Computed values

tetragonal Cu2 O1 Se1 (space group P4̄m2, no. 115) was studied in GGA-PBE, where its unit-cell volume equals 62.27 Å³, its number of formula units Z equals 1 and its volume per atom equals 15.57 Å³.
hexagonal Lu₂GaScS₆ (lutetium gallium scandium sulfide) (space group P6̄m2, no. 187) was studied in DFT-LDA, where its unit-cell volume (Z = 1) equals 216.9 Å³.
orthorhombic intermetallic Hf₅Nb₃ (space group Pmmn, no. 59) was studied in r2SCAN meta-GGA, where its unit-cell volume equals 331.2 Å³, its number of atoms in the cell equals 16 and its volume per atom equals 20.70 Å³.
Within PET-OMAD-S (machine-learned potential), orthorhombic Al1 As1 In4 P4 (space group Imm2, no. 44) is found to have a unit-cell volume of 496.6 Å³, a number of formula units Z of 2 and a volume per atom of 24.83 Å³.
B2 magnesia was studied in r2SCAN meta-GGA, where its unit-cell volume (2 atoms) equals 18.06 Å³ and its volume per atom equals 9.030 Å³.
Within DFT-LDA, cubic germanium monotelluride is found to have a unit-cell volume (8 atoms) of 203.8 Å³.
rhombohedral Al7 As2 P1 Sb4 (space group R3m, no. 160) was studied in r2SCAN meta-GGA, where its unit-cell volume (hexagonal axes) equals 1101 Å³ and its number of atoms in the cell equals 42.
Within r2SCAN+rVV10, La5Sb2As2 (space group Cmce) is found to have a unit-cell volume of 1104 Å³ and a number of atoms in the cell of 36.
Within HSE06 hybrid DFT, triclinic Be1 Ge2 Mg1 P3 Sb1 (space group P1, no. 1) is found to have a unit-cell volume (Z = 1) of 171.4 Å³.
Within vdW-DF2, monoclinic dithallium tritelluride (Tl₂Te₃) (space group Cc, no. 9) is found to have a unit-cell volume (20 atoms) of 841.2 Å³.
tetragonal Cu2 O5 S2 Sc2 Sr3 (space group I4/mmm, no. 139) was studied in HSE06+D3, where its unit-cell volume equals 411.3 Å³ and its number of atoms in the cell equals 28.
cinnabar cadmium telluride was studied in Stillinger-Weber (force field), where its unit-cell volume (Z = 3) equals 192.4 Å³ and its volume per atom equals 32.06 Å³.
Within MACE-MPA-0+D3(BJ) (machine-learned potential), InGa5Te3Se3 (space group Cm) is found to have a unit-cell volume of 664.2 Å³ and a number of formula units Z of 2.
tetragonal intermetallic TiTaNb (space group I4mm, no. 107) was studied in AM05, where its unit-cell volume equals 103.4 Å³ and its number of formula units Z equals 2.
hexagonal Zr₄PbCdC₂ (zirconium lead cadmium carbide) (space group P6̄m2, no. 187) was studied in GGA-PBEsol, where its unit-cell volume (Z = 1) equals 144.2 Å³.
Within r2SCAN meta-GGA, tetragonal Na₃IrB (sodium iridium boride) (space group P4/nmm, no. 129) is found to have a unit-cell volume of 508.4 Å³ and a number of atoms in the cell of 20.